Simulation summary

According to PET-OMat-S (machine-learned potential), SnSi6C in Pm (under biaxial strain of -0.75% in the (100) plane) has a wavenumber of the lowest-lying optical phonon at the Brillouin zone centre (negative if imaginary) of 61.92 cm^-1.
At the r²SCAN level, Zr2Zn2Al(010) in Cmmm shows a surface energy of 1.81 J m⁻².
According to r²SCAN+rVV10, Bi4MnSe7 in Cm has a V/N of 27.6 A^3/atom.
According to HSE, Ba3CaRhO6 in R-3c has a high-frequency relative permittivity of 4.49, an index of refraction of 2.12, a birefringence Δn of 0.030, a normal-incidence reflectance below the band gap of 0.129 and a clamped-ion polarisability of 22.7 Å³ per formula unit.
According to PBEsol+DMFT at 600 K with a fixed double counting, paramagnetic, HoFe4Al8 in I4/mmm (remark: 4f levels left out; 4f moments left out) has a DMFT gap in the paramagnetic phase of 0.0 eV, a m*/m_band (DMFT) of 2.70, a Sommerfeld coefficient γ per formula unit from DMFT of 137.0 mJ/(mol K²), an instantaneous on-site magnetic moment m_inst (DMFT) of 1.94 μ_B and a DMFT persistent local moment of 1.00 μ_B.
At the PET-OMat-S (machine-learned potential) level, Co on the Ni site (Co_Ni) in Ba6NiCu in P-31c (on 1 of 4 sublattice sites) shows an energy of substitution of 0.91 eV.
At the r²SCAN level, VCrAs4 in Cm shows a 4p-projected electron count per As site in the occupied bands of 3.4 and a mean energy of the filled arsenic 4p states measured from the Fermi level of -3.68 eV.
According to r²SCAN+rVV10, Ba3YInS6 in R-3c has an electric field gradient Vzz at In of -1.67 ×10²¹ V/m², an indium electric field gradient (EFG) asymmetry parameter of 0.00, a magnitude of CQ(In) of 31.2 MHz, a max. NQR freq. (In) of 5.20 MHz, an electric field gradient Vzz at S of 4.53 ×10²¹ V/m² and a sulfur electric field gradient (EFG) asymmetry parameter of 0.23.
At the r²SCAN shifted to the HSE06 gap level, KCu3S2 in C2/m shows a n(589 nm, E ⊥ ab) of 2.80, a refractive index na at 589 nm of 3.00 and an index of refraction along b at a wavelength of 589 nm of 3.17.
At the HSE level, Cs3KAg2Sb2 in Pm shows a CBM effective mass of 0.33 m_0.
According to r²SCAN, GeAs2 in Pbam has a bulk modulus B0 of 19 GPa.
At the r²SCAN+rVV10 level, a Pd2Si(10-10) (P-62m)/Cu3Ge(001) (Pmmn) stack shows an ideal work of separation (W_sep) of 2.44 J m⁻², a shortest film–substrate distance of 2.33 Å and a Φ(Pd2Si) − Φ(Cu3Ge) of 0.156 eV.